DFT results

Compound  Symmetry  Case  Method  Result  measured
Lu3Ru2Hg  P4/mmm  -  r²SCAN  hull distance 0.0 meV atom⁻¹; E_coh 4.89 eV atom⁻¹; Fermi-level density of states 0.55 per eV per atom; unrenormalized Sommerfeld coefficient γ0 7.80 mJ/(mol K²); ρ 12.82 g/cc; ΔEf with SOC -0.574 eV atom⁻¹  -
Au₁₄CrSb  Amm2, No. 38  -  r²SCAN  hull distance 51 meV atom⁻¹; E_coh 3.35 eV atom⁻¹; Fermi-level density of states 0.29 per eV per atom; unrenormalized Sommerfeld coefficient γ0 10.9 mJ/(mol K²); ρ 17.05 g/cc; ΔEf with SOC 0.023 eV atom⁻¹  -
Fe₂₃Hf₆  Fm3̄m, No. 225  -  r²SCAN, quasi-harmonic to first order, at constant pressure, with the electrons' part, if any  r2SCAN isobaric heat capacity at 300 K 684 J/(mol K)  -
CaO₁₁Ti₅  Pnma, No. 62  -  r²SCAN  CV at 50 K 31 J/(mol K); CV at 100 K 114 J/(mol K); CV at 200 K 246 J/(mol K); CV at 298 K 316 J/(mol K); CV at 600 K 389 J/(mol K); CV at 1000 K 411 J/(mol K)  -
AgPd₆W  P4/mmm, No. 123  -  r²SCAN  hull distance 9 meV atom⁻¹; E_coh 4.52 eV atom⁻¹; Fermi-level density of states 0.33 per eV per atom; unrenormalized Sommerfeld coefficient γ0 6.16 mJ/(mol K²); ρ 12.75 g/cc; ΔEf with SOC -0.085 eV atom⁻¹  -
CuLa₂P₃Rh₄  P4̄m2, No. 115  -  r²SCAN  hull distance 50 meV atom⁻¹; E_coh 5.44 eV atom⁻¹; Fermi-level density of states 0.42 per eV per atom; unrenormalized Sommerfeld coefficient γ0 10.0 mJ/(mol K²); ρ 8.31 g/cc  -
tetragonal dimanganese boride  I4/mcm, No. 140  double counting: fixed, bands: pbesol, kelvin: 600  PBEsol+DMFT at 600 K with a fixed double counting, paramagnetic  charge gap of the paramagnetic DMFT solution 0.0 eV; ratio of the DMFT effective mass to the band mass 1.80; DMFT Sommerfeld coefficient per mole of formula units 10.3 mJ/(mol K²); largest dynamically screened local magnetic moment along a single axis in the paramagnetic phase (DMFT) 0.60 μB; largest instantaneous local magnetic moment along one axis from DMFT 2.10 μB  Mn2B (phase not stated): band gap = 0 eV (a metal, no gap), Sommerfeld coefficient = 13.761 mJ/(mol K²)
Cr₃Ge  Pm3̄n, No. 223  -  PBEsol+DMFT  γel 9.320 mJ/(mol K²)  -
Ba₃Ca  Immm, No. 71  -  r²SCAN  hull distance 1 meV atom⁻¹; E_coh 2.05 eV atom⁻¹; Fermi-level density of states 0.55 per eV per atom; unrenormalized Sommerfeld coefficient γ0 5.20 mJ/(mol K²); ρ 3.12 g/cc  -
Ag₃Br₆Cl₂Tc  C2/m, No. 12  -  r²SCAN+rVV10  hull distance 40 meV atom⁻¹; E_coh 2.83 eV atom⁻¹; Fermi-level density of states 0.48 per eV per atom; unrenormalized Sommerfeld coefficient γ0 13.6 mJ/(mol K²); ρ 5.13 g/cc  -
Ba₂KOPSrTe  Imm2, No. 44  element: Ba  r²SCAN+rVV10, harmonic  upper edge divided by lower edge of the lowest-frequency gap in the r2SCAN phonon spectrum (set to 1 without a gap) 1.13; ZPVE (r²SCAN) 24.6 meV atom⁻¹; vibrational contribution to the entropy at 298 K using the r²SCAN functional 295.4 J/(mol K); mean vibration frequency of barium atoms with the r²SCAN meta-GGA 83 cm⁻¹; r²SCAN average force constant of barium 77 N/m; square root of the one-axis MSD of barium atoms at 0 K calculated with the r²SCAN functional 0.0466 Å  -
AsCrMnP  Pm, No. 6  1/1 superlattice  PBEsol+DMFT  γel 36.008 mJ/(mol K²)  -
magnesia (MgO)  Fm3̄m, No. 225  element: Mg  a learned potential, harmonic, on a structure that the potential relaxed and DFT didn't  upper-to-lower edge frequency ratio of the lowest phonon band gap (machine-learning potential, 1 if no gap) 1; zero-point energy from a machine-learned potential 76.6 meV atom⁻¹; vibrational entropy at 298 K from a machine-learning potential 25.8 J/(mol K); Mg phonon band center (MLIP) 360 cm⁻¹; 1D u_rms (Mg, 298 K, ML potential) 0.061 Å  standard entropy = 6.4 cal/(mol K) (298 K, low-temperature heat capacity)
In₂PdRh  P4/mmm, No. 123  P4/mmm-ordered, unlike-pair fraction 33%  PBEsol+DMFT  γel 5.684 mJ/(mol K²)  -
CoCuNb₄W₂  R3̄m, No. 166  -  PBEsol+DMFT  γel 38.104 mJ/(mol K²)  -
NbO₃Sr  R3̄c, No. 167  -  r²SCAN  hull distance 2 meV atom⁻¹; E_coh 6.44 eV atom⁻¹; Fermi-level density of states 0.25 per eV per atom; unrenormalized Sommerfeld coefficient γ0 2.95 mJ/(mol K²); ρ 5.79 g/cc  -